At the r²SCAN+rVV10 level, Cs$_{2}$CaBr$_{4}$ (space group #139) shows a calculated density of 3.68 g/cm^3, an energy relative to competing phases of 8 meV per atom and an atomization energy per atom of 3.58 eV atom⁻¹.